crystal & symmetry & theory & result \\
\hline
Tl2O & R-3m & HSE06 with spin–orbit coupling & undoped conductivity over relaxation time (a, 600 K) 0.0058 ×10¹⁸ per Ω m s; undoped conductivity over relaxation time (a, 900 K) 0.17 ×10¹⁸ per Ω m s; undoped conductivity over relaxation time (c, 600 K) 0.0034 ×10¹⁸ per Ω m s; undoped conductivity over relaxation time (c, 900 K) 0.10 ×10¹⁸ per Ω m s \\
orthorhombic barium disilicide & - & HSE06 with spin–orbit coupling & undoped conductivity over relaxation time (a, 600 K) 3.4e-05 ×10¹⁸ per Ω m s; undoped conductivity over relaxation time (a, 900 K) 0.0040 ×10¹⁸ per Ω m s; undoped conductivity over relaxation time (b, 600 K) 2.6e-05 ×10¹⁸ per Ω m s; undoped conductivity over relaxation time (b, 900 K) 0.0032 ×10¹⁸ per Ω m s; undoped conductivity over relaxation time (c, 600 K) 2.5e-05 ×10¹⁸ per Ω m s; undoped conductivity over relaxation time (c, 900 K) 0.0027 ×10¹⁸ per Ω m s \\